DFT results

| Crystal | Symmetry | System | Theory | Remark | Result |
|---|---|---|---|---|---|
| orthorhombic Nb-Mn-Fe compound Nb6Mn5Fe | Immm | - | r2SCAN | - | elastic stiffness constant C11 348 GPa; elastic stiffness constant C12 129 GPa; elastic stiffness constant C13 192 GPa; elastic stiffness constant C22 413 GPa; elastic stiffness constant C23 130 GPa; elastic stiffness constant C33 346 GPa |
| tetragonal Pd-In compound PdIn2 | P4/mmm | - | PBEsol | - | lowest ω_opt(Γ) (< 0 if imaginary) 69.36 cm⁻¹; phonon resistivity ρph perpendicular to c at T = 300 K 12.34 μΩ·cm; c-axis ρe-ph at 300 K 8.759 μΩ·cm; electron-phonon coupling parameter 0.427; electronic MFP λe (T = 300 K) 10.38 nm |
| Hf2V3Ga | R-3m | - | r2SCAN | - | imaginary dielectric function ε2 (interband only) at 0.5 eV 66; imaginary dielectric function ε2 (interband only) at 0.75 eV 49; imaginary dielectric function ε2 (interband only) at 1 eV 34; imaginary dielectric function ε2 (interband only) at 1.25 eV 29; imaginary dielectric function ε2 (interband only) at 1.5 eV 28; imaginary dielectric function ε2 (interband only) at 2 eV 20 |
| tetragonal Mg-Zn-Ga compound MgZn4Ga4 | I4/mmm | - | r2SCAN | - | Zn 3d partial density of states at the Fermi level per eV per Zn atom 0.009; Ga 4s partial density of states at the Fermi level per eV per Ga atom 0.12; Ga 4p partial density of states at the Fermi level per eV per Ga atom 0.31 |
| Y3Pd7Si4 | C2/m | - | r2SCAN | - | elastic stiffness constant C46 -2.6 GPa |
| alpha-Sr3(PO4)2 | R-3m | interstitial O | r2SCAN with HSE06 band edges | further charges may be stable | zero-phonon energy for electron capture at a centre of charge 0 3.99 eV; lattice reorganization energy λ (e⁻ capture, initial q = 0) 3.97 eV |
| TiO2(101) [I41/amd]/orthorhombic P(010) | - | - | r2SCAN+rVV10 | - | work of separation W_sep 0.33 J/m²; shortest film–substrate distance 2.98 Å; interface dipole potential 0.49 eV |
| rhombohedral strontium lanthanum hafnium oxide (SrLa2HfO6) | R3 | holes | r2SCAN + spin-orbit coupling | - | thermopower at 900 K for a doping level of 1e+18 cm⁻³ 854 uV/K; thermopower at 900 K for a doping level of 1e+19 cm⁻³ 655 uV/K; thermopower at 900 K for a doping level of 1e+20 cm⁻³ 457 uV/K; thermopower at 900 K for a doping level of 1e+21 cm⁻³ 259 uV/K |